Calculated properties

Heusler Co$_2$MnGe was studied in BLYP, where its volume of the conventional unit cell equals 197.2 Å³, its number of atoms in the cell equals 16 and its volume per atom equals 12.33 Å³.

Within r2SCAN+rVV10, Ti$_2$O$_3$F in C2/m is found to have a volume of the conventional unit cell (Z = 2) of 134.2 Å³.